Simulation summary

formula & symmetry & theory & result \\
\hline
RbLuCuTe3 & Cmcm & r2SCAN+rVV10 & interband ε2 at 0.5 eV 16; interband ε2 at 0.75 eV 12; interband ε2 at 1 eV 3.7; interband ε2 at 1.25 eV 2.7; interband ε2 at 1.5 eV 1.8; interband ε2 at 2 eV 1.1 \\
CsCl-type TiTc & - & DFT-r2SCAN & interband ε2 at 0.5 eV 28; interband ε2 at 0.75 eV 35; interband ε2 at 1 eV 42; interband ε2 at 1.25 eV 14; interband ε2 at 1.5 eV 8.0; interband ε2 at 2 eV 17 \\
LaCdSnH & P4/nmm & DFT-r2SCAN & interband ε2 at 0.5 eV 16; interband ε2 at 0.75 eV 31; interband ε2 at 1 eV 26; interband ε2 at 1.25 eV 23; interband ε2 at 1.5 eV 25; interband ε2 at 2 eV 25 \\
Au3SbTe & R3m & r2SCAN+rVV10 & interband ε2 at 3 eV 14; interband ε2 at 5 eV 8.7 \\
HfNi2Zn & Fm-3m & DFT-r2SCAN & interband ε2 at 3 eV 9.2; interband ε2 at 5 eV 13 \\
HoRu3B2 & P6/mmm & DFT-r2SCAN & interband ε2 at 0.5 eV 57; interband ε2 at 0.75 eV 45; interband ε2 at 1 eV 52; interband ε2 at 1.25 eV 47; interband ε2 at 1.5 eV 20; interband ε2 at 2 eV 14 \\
Ca2LaMgN & P4/mmm & r2SCAN+rVV10 & interband ε2 at 0.5 eV 35; interband ε2 at 0.75 eV 28; interband ε2 at 1 eV 18; interband ε2 at 1.25 eV 9.4; interband ε2 at 1.5 eV 6.5; interband ε2 at 2 eV 9.9 \\
Cu2Au3Ga2 & C2/m & DFT-r2SCAN & interband ε2 at 3 eV 9.2; interband ε2 at 5 eV 5.8 \\
VFeCoNi & Pmmm & DFT-r2SCAN & interband ε2 at 0.5 eV 42; interband ε2 at 0.75 eV 35; interband ε2 at 1 eV 28; interband ε2 at 1.25 eV 34; interband ε2 at 1.5 eV 41; interband ε2 at 2 eV 48 \\
Pd5Au4In & P4/mmm & DFT-r2SCAN & interband ε2 at 3 eV 8.8; interband ε2 at 5 eV 4.8 \\
Hf3Zr3In2 & Pmmm & DFT-r2SCAN & interband ε2 at 0.5 eV 59; interband ε2 at 0.75 eV 60; interband ε2 at 1 eV 56; interband ε2 at 1.25 eV 40; interband ε2 at 1.5 eV 30; interband ε2 at 2 eV 21 \\
Co2VGe & Fm-3m & DFT-r2SCAN & interband ε2 at 3 eV 33; interband ε2 at 5 eV 8.0 \\